When hole carriers in Ba3SrMg2Si4O14 (Cm) is calculated with r²SCAN + spin-orbit coupling (remark: The holes are so heavy that they may hop rather than move in bands, which the calculation assumes), the 600 K Seebeck coefficient when doped to 1e+18 carriers per cubic centimeter is 825 uV/K, the 600 K Seebeck coefficient when doped to 1e+19 carriers per cubic centimeter is 627 uV/K, the 600 K Seebeck coefficient when doped to 1e+20 carriers per cubic centimeter is 428 uV/K and the 600 K Seebeck coefficient when doped to 1e+21 carriers per cubic centimeter is 231 uV/K.

We ran r²SCAN + spin-orbit coupling on electrons in D022 VAl3 (I4/mmm) (remark: The undoped crystal's own electrons and holes change the coefficient by 10 μV/K or more up to 10²⁰ per cm³ at 300 K, up to 10²¹ at 600 K and up to 10²¹ at 900 K, and the second set's often at heavier doping and lower temperature too. Those values, of which some even have their sign reversed, hang on the overlap, and on giving electrons and holes the same relaxation time. HSE06 gives these bands no gap) and found that its 600 K Seebeck coefficient when doped to 1e+18 carriers per cubic centimeter is 3 uV/K, its 600 K Seebeck coefficient when doped to 1e+19 carriers per cubic centimeter is 3 uV/K, its 600 K Seebeck coefficient when doped to 1e+20 carriers per cubic centimeter is -3 uV/K and its 600 K Seebeck coefficient when doped to 1e+21 carriers per cubic centimeter is -40 uV/K.

We ran HSE06 + spin-orbit coupling on electron transport in antiperovskite Y3InC and found that its 600 K Seebeck coefficient when doped to 1e+18 carriers per cubic centimeter is -32 uV/K, its 600 K Seebeck coefficient when doped to 1e+19 carriers per cubic centimeter is -34 uV/K, its 600 K Seebeck coefficient when doped to 1e+20 carriers per cubic centimeter is -52 uV/K and its 600 K Seebeck coefficient when doped to 1e+21 carriers per cubic centimeter is -56 uV/K.

When electron transport in Ga2GeO5 (Cmcm) is calculated with r²SCAN + spin-orbit coupling, the 600 K Seebeck coefficient when doped to 1e+18 carriers per cubic centimeter is -420 uV/K, the 600 K Seebeck coefficient when doped to 1e+19 carriers per cubic centimeter is -229 uV/K and the 600 K Seebeck coefficient when doped to 1e+20 carriers per cubic centimeter is -79 uV/K.

We ran r²SCAN + spin-orbit coupling on hole carriers in Ge3Si13 (P1) (remark: The undoped crystal's own electrons and holes change the coefficient by 10 μV/K or more up to 10¹⁹ per cm³ at 900 K, and the second set's often at heavier doping and lower temperature too. Those values hang on the gap, and on giving electrons and holes the same relaxation time. r2SCAN usually makes a gap too narrow. HSE06 gives these bands a gap of 1.06 eV) and found that its 600 K Seebeck coefficient when doped to 1e+18 carriers per cubic centimeter is 580 uV/K, its 600 K Seebeck coefficient when doped to 1e+19 carriers per cubic centimeter is 391 uV/K, its 600 K Seebeck coefficient when doped to 1e+20 carriers per cubic centimeter is 204 uV/K and its 600 K Seebeck coefficient when doped to 1e+21 carriers per cubic centimeter is 59 uV/K.

We ran r²SCAN + spin-orbit coupling on holes in Cu3VSe4 (P-43m) (remark: The undoped crystal's own electrons and holes change the coefficient by 10 μV/K or more up to 10¹⁸ per cm³ at 900 K, and the second set's often at heavier doping and lower temperature too. Those values hang on the gap, and on giving electrons and holes the same relaxation time. r2SCAN usually makes a gap too narrow. HSE06 gives these bands a gap of 1.69 eV) and found that its 600 K Seebeck coefficient when doped to 1e+18 carriers per cubic centimeter is 665 uV/K, its 600 K Seebeck coefficient when doped to 1e+19 carriers per cubic centimeter is 468 uV/K, its 600 K Seebeck coefficient when doped to 1e+20 carriers per cubic centimeter is 276 uV/K and its 600 K Seebeck coefficient when doped to 1e+21 carriers per cubic centimeter is 111 uV/K.

We ran HSE06 + spin-orbit coupling on holes in NbNiTe5 (Cmcm) and found that its 600 K Seebeck coefficient when doped to 1e+18 carriers per cubic centimeter is 1 uV/K, its 600 K Seebeck coefficient when doped to 1e+19 carriers per cubic centimeter is 1 uV/K, its 600 K Seebeck coefficient when doped to 1e+20 carriers per cubic centimeter is 1 uV/K and its 600 K Seebeck coefficient when doped to 1e+21 carriers per cubic centimeter is -1 uV/K.

When hole carriers in DyRh3Si2 (P6/mmm) is calculated with r²SCAN + spin-orbit coupling (remark: The undoped crystal's own electrons and holes change the coefficient by 10 μV/K or more up to 10²¹ per cm³ at 300 K, up to 10²¹ at 600 K and up to 10²¹ at 900 K, and the second set's often at heavier doping and lower temperature too. Those values, of which some even have their sign reversed, hang on the overlap, and on giving electrons and holes the same relaxation time), the 600 K Seebeck coefficient when doped to 1e+18 carriers per cubic centimeter is -5 uV/K, the 600 K Seebeck coefficient when doped to 1e+19 carriers per cubic centimeter is -5 uV/K, the 600 K Seebeck coefficient when doped to 1e+20 carriers per cubic centimeter is -4 uV/K and the 600 K Seebeck coefficient when doped to 1e+21 carriers per cubic centimeter is -1 uV/K.

When hole carriers in Ba2Sr(AsO4)2 (R-3m) is calculated with r²SCAN + spin-orbit coupling, the 600 K Seebeck coefficient when doped to 1e+18 carriers per cubic centimeter is 793 uV/K, the 600 K Seebeck coefficient when doped to 1e+19 carriers per cubic centimeter is 595 uV/K, the 600 K Seebeck coefficient when doped to 1e+20 carriers per cubic centimeter is 397 uV/K and the 600 K Seebeck coefficient when doped to 1e+21 carriers per cubic centimeter is 204 uV/K.

We ran r²SCAN + spin-orbit coupling on holes in Ga4Se3S (P63mc) and found that its 600 K Seebeck coefficient when doped to 1e+18 carriers per cubic centimeter is 557 uV/K, its 600 K Seebeck coefficient when doped to 1e+19 carriers per cubic centimeter is 359 uV/K and its 600 K Seebeck coefficient when doped to 1e+20 carriers per cubic centimeter is 163 uV/K.

When electron transport in Nd2O2S (P-3m1) is calculated with r²SCAN + spin-orbit coupling, the 600 K Seebeck coefficient when doped to 1e+18 carriers per cubic centimeter is -590 uV/K, the 600 K Seebeck coefficient when doped to 1e+19 carriers per cubic centimeter is -392 uV/K, the 600 K Seebeck coefficient when doped to 1e+20 carriers per cubic centimeter is -203 uV/K and the 600 K Seebeck coefficient when doped to 1e+21 carriers per cubic centimeter is -67 uV/K.

We ran r²SCAN + spin-orbit coupling on electron transport in LaTaS4 (I4_1/amd) and found that its 600 K Seebeck coefficient when doped to 1e+18 carriers per cubic centimeter is -553 uV/K, its 600 K Seebeck coefficient when doped to 1e+19 carriers per cubic centimeter is -357 uV/K, its 600 K Seebeck coefficient when doped to 1e+20 carriers per cubic centimeter is -173 uV/K and its 600 K Seebeck coefficient when doped to 1e+21 carriers per cubic centimeter is -41 uV/K.